PBEsol+DMFT run on VPtSSe3 [P3m1, no. 156] finished: maximum long-time d-shell magnetic moment in the paramagnetic phase = 1.308 μ_B, largest instantaneous d-shell moment m_inst = 2.110 μ_B, ratio of the quasiparticle effective mass to the band mass = 2.263
DFT (r2SCAN) run on Tb2PtAl6Si4 [R-3m, no. 166] finished: CIE L* = 78, a* (CIELAB colour) = 1, color parameter b* = 7, C* value in CIELAB color space = 7
HSE06 + SOC run on Cd3ZnO4 [Pmn21] finished: Seebeck coefficient Sa of the undoped material at 900 K = -570 uV/K, Seebeck coefficient along b at zero doping and T = 900 K = -565 uV/K, thermoelectric power of the undoped crystal parallel to the c axis at 900 K = -603 uV/K
DFT (r2SCAN) run on ScTaC2 [I4_1/amd, no. 141] finished: magnetic moment = 0.0 μB per atom
r2SCAN with HSE06 band edges run on M-type lutetium tantalate, substitutional F on the O site, 8f site, fractional coordinates 0.16, 0.29, 0.66 finished: PL band width W(300 K) for hole capture by the 0 state = 0.67 eV
DFT (PBEsol) run on Co3Pt2Al [P4/mmm, no. 123] finished: elastic stiffness coefficient c13 = 193.1 GPa, elastic stiffness coefficient c33 = 264.4 GPa, elastic stiffness coefficient c44 = 160.6 GPa, maximum local spin moment = 1.845 μ_B, Poisson's ratio (Hill) = 0.293, polycrystalline longitudinal sound velocity = 5.271 km/s
DFT (r2SCAN) run on Cu2MnTiS4 [I-42m] finished: calculated band gap = 1.0 eV
DFT (r2SCAN) run on La28Pd11Ge [Cm], dilute Ge solute finished: dopant heat of solution ΔH_sol = -2.11 eV, dopant solution enthalpy ΔH_sol at the solid solubility limit = 0.21 eV, solute misfit volume ΔV = 5.4 Å3, binding energy of the impurity-vacancy pair = -0.01 eV
r2SCAN+rVV10 run on calcium selenite [P2_1/c, no. 14] finished: intralayer electron effective mass = 2.5 m₀, electron density-of-states effective mass = 2.8 m₀, effective density of states in the conduction band at 300 K = 1.1e+20 per cm³, energy separation to the next conduction band = 0.33 eV, hole mass = 2.1 m₀, hole effective mass parallel to the layers = 2.8 m₀
r2SCAN with HSE06 band edges run on ordered Ga0.25Al0.75As [P-43m, no. 215], As monovacancy (remark: further charges may be stable) finished: (+3/+1) defect level above the top of the valence band = 0.25 eV, (+3/+1) defect level below the bottom of the conduction band = 1.65 eV, (+1/-1) defect level above the top of the valence band = 1.06 eV, (+1/-1) defect level below the bottom of the conduction band = 0.84 eV
SCAN+rVV10 run on NbVIr10 [C2/m, no. 12] finished: electronic DOS in a window of about ±0.4 eV centered on the Fermi energy = 0.631 states/eV per atom
r2SCAN+rVV10 run on ZrSnF6 [P2/c, no. 13] finished: avg. Bader charge (Zr) = 2.90 e, avg. Bader charge (Sn) = 1.69 e, avg. Bader charge (F) = -0.77 e